Simulation summary

| formula | symmetry | theory | remark | total spin moment [μB per formula unit] |
|---|---|---|---|---|
| In3AgZr4 | I4/mmm | r²SCAN | the magnetic order is undecided | 0.27 |
| SnInPt | P4/nmm | r²SCAN | - | 0.00 |
| Sn4Ti3Ge2F24 | P21/c | rev-vdW-DF2 | - | 0.00 |
| LiH | P63/mmc | r²SCAN | - | 0.00 |
| Cu2MgCa6 | Immm | r²SCAN | - | 0.00 |
| PtCoAl | C2/m | GGA-PBEsol | another spin order may be lower | 1.04 |
| AgLiO2 | P21/c | r2SCAN+rVV10 | - | 0.00 |
| CaThI6 | P-31c | r2SCAN+rVV10 | - | 0.00 |
| InZn3AgS5 | P21 | r²SCAN | - | 0.00 |
| SnPt3Pd3Si2 | P-6 | r²SCAN | - | 0.00 |
| CoFeCrSi | F-43m | GGA-PBE | doubtful | 2.75 |
| Np2Rh2Sn | P4/mbm | HSE | other calculations of this phase find no net moment | 7.46 |
| PdNb2Te6 | C2/m | vdW-DF-cx | - | 0.00 |
| Ni9Cr3O16 | P-4m2 | r²SCAN | another spin order may be lower | 6.66 |
| NaBaV2F11 | I4/m | PBE+U | - | 0.00 |
| Fe2Co5Ni5 | C2/m | r²SCAN | - | 18.21 |